When IrPtGeSi (space group Pmn21) is calculated with HSE06, the unit cell volume is 120.5 Å³, the number of formula units Z is 2 and the volume per atom is 15.07 Å³.

When YbCaBr4 (space group C2/m) is calculated with r²SCAN+rVV10, the unit cell volume (Z = 2) is 381.5 Å³ and the volume per atom is 31.79 Å³.

We ran r²SCAN on Pb13Ga2Y5 (space group P4/mmm) and found that its unit cell volume is 549.6 Å³ and its number of atoms in the cell is 20.

We ran PET-MAD-S 1.6+D3(BJ) (machine-learned potential) on Rb2K2AgF5 (space group C2/m) and found that its unit cell volume (20 atoms) is 376.3 Å³ and its volume per atom is 18.82 Å³.

We ran r²SCAN on spinel cadmium aluminum oxide (space group Fd-3m) and found that its unit cell volume is 589.7 Å³ and its number of formula units Z is 8.

When IrRhNi2 (space group Pmm2) is calculated with r²SCAN, the unit cell volume (Z = 1) is 49.68 Å³.

When B3AsP2 (space group Cc) is calculated with r²SCAN+rVV10, the unit cell volume is 294.0 Å³, the number of formula units Z is 4 and the volume per atom is 12.25 Å³.

We ran PET-OMat-S (machine-learned potential) on ZnPd2CaSr (space group Imm2) and found that its unit cell volume (10 atoms) is 233.4 Å³.

We ran r²SCAN on CrB-type calcium monosilicide and found that its unit cell volume is 189.6 Å³ and its number of formula units Z is 4.

We ran r²SCAN on lithium metatantalate (space group Pnma) and found that its unit cell volume (Z = 4) is 202.8 Å³.

We ran PET-OMat-S (machine-learned potential) on Mo2AsP (space group Pmc21) and found that its unit cell volume (8 atoms) is 124.5 Å³.

When Cs2MoOI5 (space group I4mm) is calculated with CHGNet 0.3.0 (machine-learned potential) (remark: not the ground state), the unit cell volume is 809.9 Å³ and the number of atoms in the cell is 18.